Task: estimate the PBEsol+DMFT result for B11 AuTi.
Answer: Sommerfeld coefficient γ 2.932 mJ/(mol K²)

Task: estimate the PBEsol+DMFT result for Ta2CuPdAl2 (C2/m).
Answer: Sommerfeld coefficient γ 8.976 mJ/(mol K²)

Q: What does PBEsol+DMFT give for Al3Ru2 (P-3m1)?
A: The Sommerfeld coefficient γ is 3.455 mJ/(mol K²).

Task: estimate the PBEsol+DMFT result for Ti2Si (P4/nmm).
Answer: Sommerfeld coefficient γ 7.902 mJ/(mol K²)